With MS2, we obtain for Sr2Si3O8 (C2/m) (remark: doubtful: it includes the strain energy of another functional's geometry) a heat of formation of -2.9 eV/atom. With HSE, we obtain for Pd3Pt5Se8 (Pmmm) a heat of formation of -0.5 eV/atom.